DFT results

BeCdSe2 in Cm by PET-OMat-S (machine-learned potential) => lowest optical phonon at the zone centre (negative if imaginary) 39.56 cm⁻¹
CoC2N2S2 in C2/m by rVV10 (remark: doubtful) => lowest optical phonon at the zone centre (negative if imaginary) 51.36 cm⁻¹
In2Ga2AsSb3 in Pmm2, -1% biaxial strain in the (100) plane by SevenNet-0 (machine-learned potential) => lowest optical phonon at the zone centre (negative if imaginary) 39.73 cm⁻¹
MgCdGe2As4 in I-4, -1% uniaxial strain along [100] by PET-OMat-S (machine-learned potential) => lowest optical phonon at the zone centre (negative if imaginary) 50.18 cm⁻¹